At the DFT (r2SCAN) level, ThTc2 [P63/mmc] shows a resistivity at 300 K of 62 μΩ cm.